r2SCAN meta-GGA predicts that Ti2Ta3Nb2S2 (I4/mmm) has a magnetic moment per formula unit of 0.00 μB. r2SCAN meta-GGA gives Na2Li6PtO6 (R-3) a total magnetic moment of 0.00 μB per formula unit. r2SCAN+rVV10 predicts that Au2RuSe3 (Pm) has a total magnetic moment per formula unit of 0.00 μB. r2SCAN+rVV10 gives GaAl3Sb2As2 (P-4m2) a total magnetic moment per formula unit of 0.00 μB. rVV10 gives C14H10Cl4FeO2S7 (P-1) (remark: other calculations of this phase find no net moment) a total spin moment per formula unit of 5.00 μB. r2SCAN meta-GGA predicts that HfFe5B2 (Immm) has a total spin moment of 10.83 μB per formula unit. r2SCAN+U gives Co3(P2O7)2 (P2_1/c) a net moment per formula unit of 0.00 μB. r2SCAN meta-GGA predicts that TiMnFeSi (F-43m) has a total spin moment per formula unit of 1.0 μB. r2SCAN meta-GGA predicts that Pr2Ti2O5S2 (I4/mmm) (remark: 4f moments left out) has a net moment of 0.00 μB per formula unit. r2SCAN+rVV10 predicts that TlGdSe2 (R-3m) has a net magnetic moment of 0.00 μB/formula unit. r2SCAN meta-GGA gives tetragonal Cu3AsS4 a total magnetic moment of 0.00 μB per formula unit. r2SCAN meta-GGA predicts that NaCuGe4Te5 (I-4) has a total magnetic moment of 0.00 μB/formula unit. r2SCAN meta-GGA gives SmRuSi (P4/nmm) (remark: 4f moments left out) a magnetic moment per formula unit of 0.00 μB. r2SCAN+rVV10 predicts that Ga2AlSbTe6 (P1) has a net moment of 0.00 μB per formula unit. r2SCAN meta-GGA gives silicon dioxide (Cm) a net magnetic moment of 0.00 μB/formula unit. r2SCAN+U+rVV10 predicts that MoSbCl8 (P2) has a magnetic moment of 0.00 μB per formula unit. r2SCAN meta-GGA gives CrSnOsO6 (P42nm) a net magnetic moment per formula unit of 0.00 μB. AM05 gives Fe3Pt4Ni2 (C2/m) a magnetic moment of 11.51 μB per formula unit. DFT (PBEsol) predicts that CoRuAg (I4mm) has a total magnetic moment per formula unit of 0.18 μB. r2SCAN+rVV10 gives BaSnCl6 (P6_3/m) a net magnetic moment per formula unit of 0.00 μB. SCAN predicts that Hf3TaFe8 (P3m1) has a net moment per formula unit of 14.90 μB. r2SCAN meta-GGA predicts that YTiP2 (R-3m) has a magnetic moment of 0.00 μB/formula unit. r2SCAN+U gives CoPt3O6 (Cmmm) a total magnetic moment of 0.00 μB/formula unit. r2SCAN meta-GGA gives Rb2CuScBr6 (Fm-3m) a net magnetic moment of 0.00 μB per formula unit.